## CNb<sub>2</sub>SSe, neutral Nb vacancy (6-fold site) in a sheet, 35-atom cell
MVS results
remark: doubtful
work function φ: 5.60 eV

## (010)-oriented Ge<sub>3</sub>Li<sub>2</sub>Nd<sub>2</sub> surface in Cmcm, #63, Nd termination above 2 Ge
DFT-r2SCAN results
work function φ: 2.35 eV

## (001)-oriented Al<sub>2</sub>Sr<sub>3</sub>Zn<sub>4</sub> surface in C2/m, #12
DFT-r2SCAN results
work function φ: 2.51 eV

## (111)-oriented CuHfRhSn surface in F-43m, #216, Cu termination above Hf
DFT-r2SCAN results
work function φ: 4.37 eV

## (11-20)-oriented Al<sub>2</sub>TaTi<sub>3</sub> surface in P-3m1, #164, Al2TaTi3 termination above Al2TaTi3
DFT-r2SCAN results
work function φ: 4.55 eV

## AuCu<sub>2</sub>Pd<sub>2</sub>, film with its surfaces parallel to the (001) planes, about 9 Å thick ({110} on the underlying tetragonal axes), with Zn for the outermost Pd
DFT-PBEsol results
work function φ: 4.23 eV

## Hf3BeN in Cmcm, (130) surface
DFT-r2SCAN results
work function φ: 3.92 eV

## (100)-oriented cubic perovskite BRh<sub>3</sub>Y surface, YRh termination above Rh<sub>2</sub>B
DFT-r2SCAN results
work function φ: 3.84 eV

## (10-13)-oriented Lu<sub>3</sub>P<sub>2</sub>Se surface in P-3m1, #164
DFT-r2SCAN results
work function φ: 3.31 eV

## (0001)-oriented As<sub>2</sub>PY<sub>3</sub> surface in P-3m1, #164, a half layer of Y termination above As, Y and P
DFT-r2SCAN results
work function φ: 1.90 eV

## LaMg2 in P63/mmc, (0001) surface, ending in half a plane of La over 3 Mg
DFT-r2SCAN results
work function φ: 2.92 eV

## (001)-oriented Bi<sub>2</sub>Cs<sub>3</sub>In<sub>2</sub> surface in Immm, #71
r2SCAN+rVV10 results
work function φ: 1.68 eV

## (110)-oriented AuCa<sub>5</sub>Pd<sub>2</sub> surface in I4/mcm, #140, a half layer of Pd termination above Ca<sub>4</sub>Pd<sub>2</sub>
DFT-r2SCAN results
work function φ: 3.09 eV

## (110)-oriented NiPt<sub>2</sub>Y<sub>3</sub> surface in P4/mmm, #123, 12.1 Å film
DFT-HSE06 results
work function φ: 3.20 eV

## (310)-oriented N<sub>4</sub>TiW<sub>3</sub> surface in Pm-3m, #221, TiWN<sub>2</sub> termination above W<sub>2</sub>N<sub>2</sub>
DFT-r2SCAN results
work function φ: 3.84 eV

## Ta3Mo in C2/m, (100) surface, 13.8 Å film
DFT-HSE06 results
work function φ: 4.83 eV

## (110)-oriented Al<sub>16</sub>Rh<sub>7</sub>Sc<sub>6</sub> surface in Fm-3m, #225, 2 Al termination above 2 Sc
DFT-r2SCAN results
work function φ: 4.03 eV

## Ni<sub>3</sub>Sr<sub>2</sub>, film with its surfaces parallel to the (100) planes, about 8 Å thick, with Eu for the outermost Sr
DFT-r2SCAN results
remark: doubtful: the cells may be in different spin or electronic states, so their differences needn't come from the stated change
work function φ: 2.81 eV

## RhSb2 in P21/c, (100) surface
r2SCAN+rVV10 results
work function φ: 4.82 eV

## (100)-oriented Rh<sub>5</sub>Ta<sub>4</sub> surface in I4/mmm, #139, 2 Rh termination above Ta
DFT-r2SCAN results
work function φ: 4.14 eV

## HfPd2Si2 in I4/mmm, (100) surface, 5.8 Å film
WC results
work function φ: 4.65 eV

## Fe2Co2Ge in R-3m, (0001) surface, ending in Co over Fe
DFT-r2SCAN results
work function φ: 4.52 eV

## V, film with its surfaces parallel to the (0001) planes, about 11 Å thick
DFT-PBEsol results
work function φ: 3.95 eV

## (112)-oriented Au<sub>3</sub>Ge<sub>4</sub>InSr<sub>2</sub> surface in P-4m2, #115, Au termination above Ge
DFT-r2SCAN results
work function φ: 3.94 eV

## Ca3Ga5 in Cmcm, (100) surface, ending in Ca3Ga5 over Ca3Ga5
DFT-r2SCAN results
work function φ: 3.52 eV

## SrNiRuO6 in C2, (11-1) surface, ending in 1.5 O (out of 2 O) over Ru
r2SCAN+U results
work function φ: 5.52 eV

## (110)-oriented GdTl<sub>3</sub> surface in Pm-3m, #221, a half layer of Tl termination above GdTl
DFT-r2SCAN results
work function φ: 3.78 eV

## Ga<sub>2</sub>Ni<sub>2</sub>Sr, film with its surfaces parallel to the (101) planes, about 12 Å thick (on the ordered crystal's own axes), with Si for the outermost Ga
DFT-r2SCAN results
work function φ: 4.29 eV

## (110)-oriented Ag<sub>4</sub>Si surface in P-42<sub>1</sub>c, #114, 7.7 Å film
DFT (LDA) results
work function φ: 4.48 eV

## Ba6NiPd in P-31c, (0001) surface, ending in Ni over 3 Ba
DFT-r2SCAN results
work function φ: 2.87 eV

## LaRhC2 in P41, (112) surface, ending in Rh over LaRh2
DFT-r2SCAN results
work function φ: 3.02 eV

## L12 Fe3Ga in Pm-3m, (111) surface
DFT-r2SCAN results
work function φ: 4.74 eV